Computed values

Sr2NiPd3Ge4 (P-4m2) by r²SCAN → E_hull 44 meV per atom, atomization energy per atom 4.24 eV per atom, DOS at the Fermi level 0.49 per eV per atom, γ_bare 11.6 mJ/(mol K²), crystallographic density Dx 7.26 g/cm³
Mg2Pt2Al3 (C2/m) by r²SCAN → E_hull 17 meV per atom, atomization energy per atom 4.48 eV per atom, DOS at the Fermi level 0.24 per eV per atom, γ_bare 3.92 mJ/(mol K²), crystallographic density Dx 7.19 g/cm³, energy of formation including the spin-orbit interaction -0.820 eV per atom
Sc4MgPd2Zn (R-3m) by r²SCAN → E_hull 45 meV per atom, atomization energy per atom 3.97 eV per atom, DOS at the Fermi level 0.63 per eV per atom, γ_bare 11.92 mJ/(mol K²), crystallographic density Dx 5.27 g/cm³
V4CrCo3 (P4/mmm) by PBEsol+DMFT → Sommerfeld coefficient 72.984 mJ/(mol K²)
Na3TlBr6 (P2_1/c) by r2SCAN+rVV10 → constant-volume heat capacity at 50 K 136 J/(mol K), constant-volume heat capacity at 100 K 205 J/(mol K), constant-volume heat capacity at 200 K 237 J/(mol K), constant-volume heat capacity at 298 K 244 J/(mol K), constant-volume heat capacity at 600 K 248 J/(mol K), constant-volume heat capacity at 1000 K 249 J/(mol K)
CoRu5Sn6 (C2/m), (001) in-plane biaxial strain of +2.4% by PBEsol+DMFT → Sommerfeld coefficient 68.20 mJ/(mol K²)
Pt2Ga2Te5 (C2/m) by PET-MAD, harmonic, at constant volume, on a structure that the potential relaxed and DFT didn't → harmonic vibrational heat capacity at T = 298 K using a machine-learning force field (MLFF) 216.9 J/(mol K)
K4PdPtAs2 (C2/m) by r2SCAN+rVV10 → E_hull 0.0 meV per atom, atomization energy per atom 3.07 eV per atom, DOS at the Fermi level 0.29 per eV per atom, γ_bare 5.44 mJ/(mol K²), crystallographic density Dx 4.69 g/cm³, energy of formation including the spin-orbit interaction -0.513 eV per atom
La2Ir3CuSn4 (P-4m2) by r²SCAN → E_hull 36 meV per atom, atomization energy per atom 5.23 eV per atom, DOS at the Fermi level 0.58 per eV per atom, γ_bare 13.7 mJ/(mol K²), crystallographic density Dx 10.5 g/cm³, energy of formation including the spin-orbit interaction -0.607 eV per atom
Y3IrS2 (I4/mmm) by r²SCAN → E_hull 55 meV per atom, atomization energy per atom 5.99 eV per atom, DOS at the Fermi level 0.63 per eV per atom, γ_bare 8.94 mJ/(mol K²), crystallographic density Dx 6.48 g/cm³, energy of formation including the spin-orbit interaction -1.743 eV per atom
CuIn2AsS2 (I-4m2) by r²SCAN → phonon entropy at 50 K 35.4 J/(mol K), phonon entropy at 100 K 84.6 J/(mol K), phonon entropy at 200 K 163.2 J/(mol K), phonon entropy at 298 K 217.2 J/(mol K), phonon entropy at 600 K 318.0 J/(mol K), phonon entropy at 1000 K 393.6 J/(mol K)
FePdSe4 (C2/m) by r2SCAN+rVV10 → E_hull 55 meV per atom, atomization energy per atom 3.64 eV per atom, DOS at the Fermi level 0.39 per eV per atom, γ_bare 5.52 mJ/(mol K²), crystallographic density Dx 6.72 g/cm³
MgCrO4 (C2/m) by r²SCAN → constant-volume heat capacity at 50 K 16.2 J/(mol K), constant-volume heat capacity at 100 K 43.8 J/(mol K), constant-volume heat capacity at 200 K 84.6 J/(mol K), constant-volume heat capacity at 298 K 106.2 J/(mol K), constant-volume heat capacity at 600 K 133.2 J/(mol K), constant-volume heat capacity at 1000 K 143.4 J/(mol K)
BaAg2Sn2 (I4/mmm) by r²SCAN → heat capacity per unit mass at room temperature 0.215 J g⁻¹ K⁻¹, molar electronic heat capacity Ce 1.5 J/(mol K)
Mn6Rh5Pd (Cmmm) by r²SCAN → E_hull 8 meV per atom, atomization energy per atom 4.66 eV per atom, DOS at the Fermi level 0.67 per eV per atom, γ_bare 18.8 mJ/(mol K²), crystallographic density Dx 9.32 g/cm³
Ba2CoNaN (P4/mmm) by PBEsol+DMFT → Sommerfeld coefficient 14.450 mJ/(mol K²)